compound, method, result
"GaP–GaAs mixed crystal with 37% GaAs and Be impurities at a density of 10^19.15 cm⁻³ (growth conditions: 850 °C, anion share 0.7)", our DFT code (r²SCAN), log10 of the holes per cm³ 19.15; acceptor level 0.0322 eV; supersaturation -0.401 eV
"aluminum-doped 4H-SiC with a doping concentration of 10^17.7 cm⁻³, grown at 1800 °C and anion share 1", HSE06 defect energies in mass action, log10 of the holes per cm³ 16.84; log10 of the compensating charge per cm³ 12.26; log10 of the solubility per cm³ 19.80; supersaturation -1.51 eV
10^19.4 cm⁻³ Ga-doped silicon grown at a temperature of 650 °C, our DFT code (r²SCAN), log10 of the holes per cm³ 19.40; acceptor level 0.0398 eV; supersaturation -0.0497 eV
10^19.3 cm⁻³ B-doped Si after growth at 1200 °C in 10^0 bar of hydrogen followed by an anneal at 600 °C, VASP (PBEsol), log10 of the holes per cm³ 19.30; acceptor level 0.0263 eV; log10 of the solubility per cm³ 20.22; supersaturation -0.314 eV
"GaAs, doped with 10^18.85 cm⁻³ Be, grown at 480 °C with anion share 0.45", VASP (PBEsol), log10 of the holes per cm³ 18.85; log10 of the solubility per cm³ 20.26; supersaturation -0.476 eV
"GaAs–GaP alloy (50% GaP) doped with Be to 10^18.55 cm⁻³, grown at 1000 °C, anion share 0.57 and a hydrogen partial pressure of 10^−1 bar, with a post-growth anneal at 550 °C", our DFT code (r²SCAN), log10 of the holes per cm³ 18.55; acceptor level 0.0297 eV; log10 of the compensating charge per cm³ 13.47; supersaturation -1.02 eV
Be-doped GaSe (10^18.31 cm⁻³) grown at 620 °C with an anion share of 1, VASP (PBEsol), log10 of the holes per cm³ 17.78; log10 of the compensating charge per cm³ 15.25; supersaturation 0.232 eV
P-doped CdTe (10^16.5 cm⁻³) grown at 1000 °C with an anion share of 0.2, our DFT code (r²SCAN), log10 of the holes per cm³ 17.67; log10 of the compensating charge per cm³ 15.76; log10 of the solubility per cm³ 19.92; supersaturation -1.32 eV
Nb-doped WSe2 (10^18.7 cm⁻³) grown at 650 °C with an anion share of 1, our DFT code (r²SCAN), log10 of the holes per cm³ 18.34; log10 of the solubility per cm³ 19.68; supersaturation -0.376 eV
Mg-doped GaAs (10^19.8 cm⁻³) grown at 1000 °C with an anion share of 0.72, VASP (PBEsol), log10 of the holes per cm³ 19.80; acceptor level 0.0202 eV; log10 of the solubility per cm³ 20.04; supersaturation -0.126 eV
Li-doped ZnTe (10^20 cm⁻³) grown at 1000 °C with an anion share of 0.98, HSE (33% exact exchange) defect energies in mass action, log10 of the holes per cm³ 19.59
"GaSb grown in a hydrogen ambient (10^−1 bar, 690 °C, anion share 0.5) with Mg at a doping level of 10^19 cm⁻³ and given a post-growth anneal at 450 °C", our DFT code (r²SCAN), log10 of the holes per cm³ 19.13; log10 of the compensating charge per cm³ 12.55; log10 of the solubility per cm³ 19.97; supersaturation -0.331 eV